First-principles data

compound & space group & method & remark & undoped electrical conductivity over relaxation time at 300 K [×10¹⁸ per Ω m s] & undoped electrical conductivity over relaxation time at 600 K [×10¹⁸ per Ω m s] & undoped electrical conductivity over relaxation time at 900 K [×10¹⁸ per Ω m s] \\
\hline
monoclinic IrSSn & P2₁/c & r2SCAN + spin-orbit coupling & The undoped crystal's own electrons and holes change the coefficient by 10 μV/K or more up to 10¹⁹ per cm³ at 600 K and up to 10¹⁹ at 900 K, and the second set's often at heavier doping and lower temperature too. Those values hang on the gap, and on giving electrons and holes the same relaxation time. r2SCAN usually makes a gap too narrow. HSE06 gives these bands a gap of 0.70 eV & 0.0035 & 0.23 & 1.2 \\